Simulation summary

| crystal | symmetry | method | Re(ε) at 633 nm | imaginary part of the dielectric function at 633 nm |
|---|---|---|---|---|
| CaAg5Ga7 | Imm2 | r2SCAN | -18 | 25 |